Within PBEsol+DMFT, Sr2RhAuC in P4/mmm is found to have a γ_el of 3.520 mJ/(mol K²).
W3Ti in Ama2 was studied in PBEsol+DMFT, where its γ_el equals 9.200 mJ/(mol K²).
Ni8N in Fm-3m (+1.5% uniaxial strain along [001], other dimensions held) was studied in PBEsol+DMFT, where its γ_el equals 91.08 mJ/(mol K²).
Within PBEsol+DMFT, HfPd8 in #139 is found to have a γ_el of 14.283 mJ/(mol K²).
NiZn7 in Fm-3m (-3.6% biaxial strain in the (111) plane) was studied in PBEsol+DMFT, where its γ_el equals 5.352 mJ/(mol K²).
Within PBEsol+DMFT, LiPd2 in #227 is found to have a γ_el of 3.801 mJ/(mol K²).
Within PBEsol+DMFT, Ni3Al5 in #65 is found to have a γ_el of 5.952 mJ/(mol K²).
Rh5Co in P4/mmm (at 6 GPa) was studied in PBEsol+DMFT, where its γ_el equals 34.290 mJ/(mol K²).
Within PBEsol+DMFT, HfTi2Hg3 in P4/mmm is found to have a γ_el of 5.574 mJ/(mol K²).
Sc2PdSb3 in #115 (-0.75% (001) biaxial strain) was studied in PBEsol+DMFT, where its γ_el equals 7.602 mJ/(mol K²).
D019 MoCo3 (+0.5% (0001) biaxial strain) was studied in PBEsol+DMFT, where its γ_el equals 16.656 mJ/(mol K²).
The (001) surface of Sc2TiMnSi2 in P-4m2 (14.1 Å film) was studied in PBEsol+DMFT, where its γ_el equals 29.928 mJ/(mol K²).